Computed values

VRuNi [P-6m2]
functional: HISS
theoretical bandgap energy: 0.00 eV

Co5RhO8 [No. 166]
functional: HSE06 hybrid DFT
electronic contribution to the dielectric constant: 5.95
refr. index: 2.44
optical birefringence: 0.050
reflectivity below the band gap: 0.175
clamped-ion polarisability: 20.5 Å³ per formula unit

Ia-3 Dy2O3(110) on R3m Sb2TeSe2(0001)
functional: r²SCAN+rVV10
interfacial work of separation: 0.439 J m-2
shortest interatomic distance across the interface: 2.74 angstrom
interface dipole potential: -0.232 eV

Sc2NiPtAs2 [Pm]
functional: r2SCAN meta-GGA
mean Bader atomic volume of scandium: 10.7 Å³
mean Bader atomic volume of nickel: 15.3 Å³
mean Bader atomic volume of platinum: 23.4 Å³
mean Bader atomic volume of arsenic: 23.1 Å³

Mg2SnTe4 [No. 121]
functional: WC
theoretical bandgap energy: 1.03 eV

CsTl2MoCl8 [No. 10]
functional: r²SCAN+U+rVV10
distance to the convex hull: 114 meV/atom
calculated density: 4.45 g/cm^3
SOC-corrected formation energy: -1.217 eV atom⁻¹

TaMoPtNi [No. 47]
functional: PET-OMat-S (machine-learned potential)
atomic volume: 14.9 Å³ per atom

PrBO3 [No. 62], praseodymium self-interstitial (Pr_i)
functional: HSE06 hybrid DFT
remark: 4f levels left out
charge-state transition level (+2/+3) referenced to the VBM: 3.89 eV
charge-state transition level (+2/+3) under the CBM: 2.46 eV
charge-state transition level (+1/+2) referenced to the VBM: 4.64 eV
charge-state transition level (+1/+2) under the CBM: 1.71 eV
charge-state transition level (0/+1) referenced to the VBM: 4.81 eV
charge-state transition level (0/+1) under the CBM: 1.54 eV

NaB3S5 [Pna21]
functional: diffusion Monte Carlo on cohesion (with LDA's fixed nodes, against r²SCAN+rVV10)
diffusion Monte Carlo correction to the cohesive energy: -0.14 eV atom⁻¹

Cd3Hg2ZnTe6 [No. 1], neutral zinc-on-cadmium antisite defect (Zn_Cd) (site 2 of 3), 36 atoms per supercell, pure elements as reference
functional: optB88-vdW
remark: doubtful: it includes the strain energy of another functional's geometry
formation energy E_f: -0.13 eV

HfTiZn6 [P4/mmm]
functional: r2SCAN meta-GGA
mean Bader atomic volume of hafnium: 14.8 Å³
mean Bader atomic volume of titanium: 11.2 Å³
mean Bader atomic volume of zinc: 16.1 Å³

epsilon-Ag2V4O11 [No. 12], nitrogen-for-oxygen substitution (N_O), chemical potentials from equilibrium with the compound's decomposition products, position 4i, (x, y, z) = (0.32, 0, 0.36)
functional: r²SCAN with HSE06 band edges
remark: further charges may be stable
E_form (EF at midgap): 3.84 eV

C8H7KO2S [No. 14], vacancy on the sulfur sublattice (V_S)
functional: DD-RSH-CAM
remark: further charges may be stable
charge-state transition level (+1/+2) referenced to the VBM: 2.15 eV
charge-state transition level (+1/+2) under the CBM: 3.90 eV
charge-state transition level (0/+1) referenced to the VBM: 2.55 eV
charge-state transition level (0/+1) under the CBM: 3.50 eV

CuGaI4 [No. 82]
functional: r²SCAN+rVV10
magnitude of the Ga quadrupole coupling constant: 1.08 MHz
highest zero-field quadrupole resonance frequency of the Ga nuclei: 0.542 MHz
principal component of the electric field gradient at the iodine site: 53.4 ×10²¹ V/m²
I-site field-gradient asymmetry parameter: 0.61
magnitude of the I quadrupole coupling constant: 888 MHz
highest zero-field quadrupole resonance frequency of the I nuclei: 250 MHz

Ti5Nb [No. 8]
functional: r2SCAN meta-GGA
atomic volume: 17.4 Å³ per atom

CuAu2Ga2 [No. 36]
functional: r2SCAN meta-GGA
mean Bader charge on copper atoms: 0.18 e
mean Bader charge on gold atoms: -0.68 e
mean Bader charge on gallium atoms: 0.60 e